First-principles data

According to HSEsol, Cs2P3 [Fmmm, no. 69] has a conventional cell volume of 1391 Å³, a number of atoms in the cell of 40 and a volume per atom of 34.77 Å³.

At the r2SCAN level, ScBeAlC2 [P2/m, no. 10] shows a volume of the unit cell of 103.7 Å³ and a number of atoms in the cell of 10.

At the r2SCAN level, ZnTa2O6 [Imm2, no. 44] shows a unit-cell volume (18 atoms) of 216.9 Å³.

According to r2SCAN, RbBaTeCl [R3m] has a volume of the conventional unit cell (hexagonal axes) of 990.7 Å³, a number of formula units Z of 6 and a volume per atom of 41.28 Å³.

At the PBE level, In2PAs [P-4m2] shows a unit cell volume (4 atoms) of 113.0 Å³.

According to SCAN, defect chalcopyrite HgIn2Se4 has a unit cell volume (14 atoms) of 406.1 Å³ and a volume per atom of 29.01 Å³.

According to r2SCAN+U+rVV10, NaFe3Br9 [Cc] has a cell volume of 1699 Å³ and a number of atoms in the cell of 52.

At the MS1 level, ScCuS2 [P-421m, no. 113] shows a volume of the unit cell of 143.6 Å³, a number of formula units Z of 2 and a volume per atom of 17.95 Å³.

At the r2SCAN level, Co5Pt7 [Cm, no. 8] shows a unit cell volume (24 atoms) of 330.0 Å³ and a volume per atom of 13.75 Å³.

According to r2SCAN, Cs2CoO3 [Cmce, no. 64] has a unit cell volume (48 atoms) of 1040 Å³.

At the PBE level, MoN2 [P63/mmc] shows a conventional cell volume (Z = 2) of 57.36 Å³.

According to LDA, WReS4 [P-6m2, no. 187] has a unit-cell volume (Z = 1) of 99.54 Å³ and a volume per atom of 16.59 Å³.

According to r2SCAN, Li2Si2O5 [P21/c, no. 14] has a cell volume of 389.2 Å³, a number of formula units Z of 4 and a volume per atom of 10.81 Å³.

According to r2SCAN, YTaN2O [Pmc21, no. 26] has a unit-cell volume (Z = 2) of 126.0 Å³ and a volume per atom of 12.60 Å³.

According to rVV10, NbCoTe2 [P3m1, no. 156] has a cell volume (Z = 1) of 98.18 Å³.

At the PBE level, ZrO2 [P42/nmc, no. 137] shows a cell volume V of 69.79 Å³, a number of formula units Z of 2 and a volume per atom of 11.63 Å³.

According to r2SCANh, TiZn16Sn15As8P24 [P1, no. 1] has a cell volume of 1474 Å³ and a number of formula units Z of 1.

According to r2SCAN, HoOsB4 [Pbam] has a volume of the conventional unit cell of 242.4 Å³ and a number of atoms in the cell of 24.

According to PBE, Sc2Zr3Bi3 [P63/mcm, no. 193] has a unit cell volume of 382.4 Å³, a number of formula units Z of 2 and a volume per atom of 23.90 Å³.

According to LDA, CaMg3La2Ir4 [C222, no. 21] has a volume of the unit cell of 408.2 Å³ and a number of atoms in the cell of 20.

At the rigid-ion Morse (force field) level, Ba2TiZrO6 [P4/mmm, no. 123] shows a cell volume V of 137.7 Å³ and a number of formula units Z of 1.

At the Stillinger-Weber (force field) level, ordered Cd0.5Hg0.5Te [P3m1, no. 156] shows a cell volume (4 atoms) of 135.4 Å³.

At the PET-OMAD-S+D3(BJ) (machine-learned potential) level, ordered In0.5Al0.5P [P-4m2, no. 115] shows a cell volume V of 88.66 Å³ and a number of atoms in the cell of 4.

According to r2SCAN, Mg6MnGa2 [Cm, no. 8] has a volume of the unit cell of 707.0 Å³, a number of atoms in the cell of 36 and a volume per atom of 19.64 Å³.

At the r2SCAN level, In2AlN3 [Immm, no. 71] shows a unit-cell volume (Z = 2) of 135.0 Å³.

According to r2SCAN+rVV10, Na2Tl2SiTe4 [C2/c, no. 15] has a unit cell volume of 1169 Å³ and a number of atoms in the cell of 36.

At the r2SCAN level, SrNi2Ge2 [I4/mmm, no. 139] shows a unit cell volume of 178.3 Å³ and a number of atoms in the cell of 10.

According to r2SCAN, Ti2NbRhAl4 [Pmmm, no. 47] has a volume of the conventional unit cell (Z = 1) of 123.9 Å³.

According to PBEsol, Ti6Ni3AgAl2 [I4mm, no. 107] has a volume of the unit cell (Z = 2) of 347.1 Å³ and a volume per atom of 14.46 Å³.

According to r2SCAN, SrP [P-62m, no. 189] has a unit cell volume of 341.9 Å³ and a number of formula units Z of 6.

According to r2SCAN, face-centered cubic Ag has a volume of the unit cell of 69.24 Å³ and a number of atoms in the cell of 4.

At the PBEsol level, HfFe6Ge6-type LuMn6Sn6 shows a unit cell volume of 218.8 Å³ and a number of atoms in the cell of 13.